DFT results

Ni4SbSn [P4mm] was studied in HSE, where its cell volume V (Z = 1) equals 84.95 Å³.